Computed values

Task: estimate the r²SCAN+U result for Hf2MoO6 (Pbcn) (temperature: 300).
Answer: relative weight of four-phonon processes in the scattering of heat-conducting phonons at room temperature (r2SCAN+U Boltzmann transport) 2.8 % and Λ50 (r2SCAN+U phonon BTE, 300 K) 73.9 nm